Computed values

Crystal; Space group; Theory; Result
TiGeN2O; Cc; SevenNet-0 (machine-learned potential); "volume of the unit cell (Z = 4) 316.6 Å³; volume per atom 15.83 Å³"
LuSi; Cmcm; optB88-vdW; unit-cell volume (8 atoms) 160.0 Å³
CrMnGaN; P-3m1; r2SCAN; "conventional cell volume (8 atoms) 93.68 Å³; volume per atom 11.71 Å³"
In4GaSb5; Imm2; LDA; cell volume V (20 atoms) 649.8 Å³
MgAc2O4; I4/mmm; r2SCAN; "unit cell volume 205.2 Å³; number of formula units Z 2"
ZnIn3; Pnma; r2SCAN; "conventional cell volume (16 atoms) 377.6 Å³; volume per atom 23.60 Å³"
ScAl3B2N6; Cm; PET-MAD-S 1.6 (machine-learned potential); "unit cell volume 245.0 Å³; number of formula units Z 2"
CdMgSSe; P-4m2; AM05; "unit cell volume 204.6 Å³; number of atoms in the cell 8"
PbCdF4; P4/mmm; r2SCAN; "volume of the unit cell 90.00 Å³; number of atoms in the cell 6; volume per atom 15.00 Å³"
Nb4VS4; C2/m; r2SCAN; "unit cell volume 612.0 Å³; number of formula units Z 4"
AlZr3Ge2Te3; Pmmn; r2SCAN+rVV10; "cell volume 390.1 Å³; number of formula units Z 2; volume per atom 21.67 Å³"
epsilon-FeSi-type NiSi; -; LDA; unit-cell volume (Z = 4) 86.83 Å³
MgPdZn; Imma; r2SCAN; "unit cell volume (12 atoms) 193.3 Å³; volume per atom 16.11 Å³"
Rh2CoGe; I4/mmm; PBEsol; "conventional cell volume 102.6 Å³; number of formula units Z 2"
FeSbO3; R-3; r2SCAN+rVV10; "unit cell volume (hexagonal axes) 447.3 Å³; number of formula units Z 6"
Ni7Zn2Ga3; Fmmm; r2SCAN; "volume of the unit cell 552.0 Å³; number of formula units Z 4"
Ge4SSe2Te; Pm; rev-vdW-DF2; "volume of the conventional unit cell 194.2 Å³; number of formula units Z 1; volume per atom 24.27 Å³"
rock-salt GeC; Fm-3m; GFN1-xTB (tight binding); "volume of the unit cell (8 atoms) 84.76 Å³; volume per atom 10.60 Å³"
Na2BiTi2NbO3F12; Cc; r2SCANh; cell volume (Z = 4) 1215 Å³
Li3BiSe3S; Cm; BEEF-vdW; volume of the conventional unit cell (Z = 2) 409.5 Å³
FeGa3; P42/mnm; PBE; unit-cell volume (16 atoms) 259.6 Å³
graphite (C); P63/mmc; r2SCAN+D3; "volume of the conventional unit cell 35.16 Å³; number of atoms in the cell 4"
rhombohedral LaFeO3; -; r2SCAN; "volume of the conventional unit cell (hexagonal axes) 366.5 Å³; number of atoms in the cell 30; volume per atom 12.22 Å³"
TaNi2TeSe; Pnma; r2SCAN+rVV10; "cell volume 369.4 Å³; number of atoms in the cell 20"
fergusonite LuNbO4; C2/c; PBEsol; "cell volume V (24 atoms) 281.4 Å³; volume per atom 11.72 Å³"
kappa-phase Hf9Mo4B; -; r2SCAN; "volume of the unit cell 535.4 Å³; number of formula units Z 2"
In3Te4; R-3m; rVV10; "cell volume (hexagonal axes) 681.0 Å³; number of formula units Z 3"
C21H15BiO6; R3; r2SCAN+rVV10; volume of the conventional unit cell (hexagonal axes, Z = 3) 1264 Å³
YGe2; P6/mmm; PET-OMat-S (machine-learned potential); "unit-cell volume (3 atoms) 65.70 Å³; volume per atom 21.90 Å³"
Sr2AgInP2H2; P21/m; r2SCAN; unit-cell volume (Z = 2) 316.6 Å³
V5CrPd2; P-4m2; PBEsol; cell volume V (8 atoms) 105.9 Å³
Bi2FeCrO6; R3; r2SCAN+U; "unit cell volume (hexagonal axes) 367.8 Å³; number of atoms in the cell 30"